Simulation summary

crystal; symmetry; case; theory; result
AlMnCu2Se4; I-42m; -; r2SCAN; "plasma frequency 2.20 eV; √⟨v_F²⟩ 3.12 ×10⁵ m/s; ρ0λ product 35.2 ×10⁻¹⁶ Ω m²; ħω_p,min 1.98 eV; maximum plasma frequency 2.31 eV; resistivity–mean free path product along the best axis 31.8 ×10⁻¹⁶ Ω m²"
4H-SiC; -; O–Mg defect pair (O(i)–Mg(Si)); HSE06; "association energy (isolated defects minus complex) for (Mg(Si)–O(i))[+1] formed from Mg(Si)[0] + O(i)[+1] 1.73 eV; association energy (isolated defects minus complex) for (Mg(Si)–O(i))[0] formed from Mg(Si)[0] + O(i)[0] 1.81 eV; association energy (isolated defects minus complex) for (Mg(Si)–O(i))[−1] formed from Mg(Si)[−1] + O(i)[0] 1.54 eV; association energy (isolated defects minus complex) for (Mg(Si)–O(i))[−2] formed from Mg(Si)[−2] + O(i)[0] 0.30 eV"
Mg2PtO4; Imma; -; r2SCAN shifted to the HSE06 gap; "E_onset (direct absorption, α = 1/μm) 3.86 eV; computed onset energy in excess of the band gap Eg 0.96 eV; absorption coefficient at 589 nm from direct transitions 0.00 per μm; ideal solar cell efficiency for a 0.5 μm thick absorber with direct absorption only 0.4 %"
As2Te0.333Se2.667; C2/m; configurationally random alloy; r2SCAN+rVV10; "ΔE_mix 3.7 meV per atom; alloy interaction parameter 0.063 eV per shared site; ρ_calc 5.38 g/cc; relative volume deviation from Vegard's law 0.7 %"